{"formula": "SrAgP", "sg": "P6₃/mmc, hexagonal", "xc": "r2SCAN meta-GGA", "energy above hull [meV/atom]": 0.0, "cohesive energy [eV/atom]": 3.57, "density [g/cm³]": 5.37}
{"formula": "Li3Y2PuTe6", "sg": "C2/m", "xc": "r²SCAN+rVV10", "volume [Å³/atom]": 29}
{"formula": "Cs₃Ba₂PuO₆", "sg": "C2/m, monoclinic", "xc": "r²SCAN shifted to the HSE06 gap", "onset of direct absorption at 1 per μm [eV]": 4.09, "calculated onset above band gap [eV]": 1.01, "onset of direct absorption at 10 per μm [eV]": 5.14, "direct absorption at 589 nm [per μm]": 0.00, "efficiency of an ideal solar cell 0.5 μm thick by direct absorption [%]": 0.5}
{"formula": "PbSO3", "sg": "Pnma", "xc": "r²SCAN + spin-orbit coupling", "valence spin splitting [meV]": 0.00, "valence spin splitting coefficient α [eV Å]": 0.00, "conduction spin splitting [meV]": 0.00, "conduction spin splitting coefficient α [eV Å]": 0.00}
{"formula": "greenockite (CdS)", "case": "on the r2SCAN+rVV10 structure", "xc": "QSGW with the vertex", "calculated band gap [eV]": 2.7, "experimental value": "band gap = 2.42 eV (wurtzite, at Γ)"}
{"formula": "La₃In₃Al₂", "sg": "Cmcm, orthorhombic", "xc": "r2SCAN meta-GGA", "electrons per atom (filled shells, In 5p)": 2.1, "band centre from the Fermi level (filled shells, In 5p) [eV]": -2.17, "electrons per atom (filled shells, Al 3p)": 2.1, "band centre from the Fermi level (filled shells, Al 3p) [eV]": -2.53}
{"formula": "Mn₃Fe₉C₄", "sg": "P1, triclinic", "xc": "r2SCAN meta-GGA", "resistivity times mean free path along worst axis [×10⁻¹⁶ Ω m²]": 25.8, "spin polarisation of current [%]": 57}
{"formula": "NiAs-type BaO", "sg": "P63/mmc", "case": "-2.4% biaxial strain in the (11-20) plane", "xc": "G0W0+BSE", "median energy of the optical transitions [eV]": 7.172}
{"formula": "Mg₈Rh₂Ag", "sg": "C2/m, monoclinic", "xc": "r2SCAN meta-GGA", "mean Bader charge (Mg) [e]": 1.42, "mean Bader charge (Rh) [e]": -4.22, "mean Bader charge (Ag) [e]": -2.92}
{"formula": "LuI3", "sg": "R-3", "xc": "r²SCAN+rVV10", "electrons per atom (filled shells, Lu 5d)": 1.9, "electrons per atom (filled shells, Lu 4f)": 14, "band centre from the valence band top (filled shells, Lu 4f) [eV]": -4.35, "electrons per atom (filled shells, I 5p)": 5.3, "band centre from the valence band top (filled shells, I 5p) [eV]": -1.53}
{"formula": "vacancy-ordered double perovskite Cs2SnBr6", "sg": "Fm-3m", "case": "on the r2SCAN+rVV10 structure", "xc": "DD-r²SCANH with spin-orbit coupling", "calculated least direct gap [eV]": 3.48}
{"formula": "V₂GaC", "sg": "P6₃/mmc, hexagonal", "case": "+3% biaxial strain in the (0001) plane", "xc": "r2SCAN meta-GGA", "volume [Å³/atom]": 12}
{"formula": "TbZnSn₂", "sg": "P4/nmm, tetragonal", "xc": "r2SCAN meta-GGA", "electrons per atom (filled shells, Sn 5p)": 2.9, "band centre from the Fermi level (filled shells, Sn 5p) [eV]": -2.67}
{"formula": "BaAg2O2", "sg": "I41/amd", "case": "O vacancy", "xc": "r²SCAN with HSE06 band edges", "emission width at 300 K (electron capture at charge +1) [eV]": 0.34}
{"formula": "MnFe₂Si", "sg": "Fm3̄m, cubic", "case": "+0.75% uniaxial strain along [001]", "xc": "HSE06 hybrid DFT", "remark": "doubtful", "lowest optical phonon at the zone centre (negative if imaginary) [cm⁻¹]": -440.1}
{"formula": "Mn₀.₇₅Fe₀.₂₅Sn₂", "sg": "I4/mcm, tetragonal", "case": "random-alloy phase", "xc": "r2SCAN meta-GGA", "mean nearest neighbour distances (Mn–Mn) [Å]": 2.78, "mean nearest neighbour distances (Mn–Fe) [Å]": 2.69, "mean nearest neighbour distances (Mn–Sn) [Å]": 2.87, "mean nearest neighbour distances (Fe–Fe) [Å]": 2.85, "mean nearest neighbour distances (Fe–Sn) [Å]": 2.83}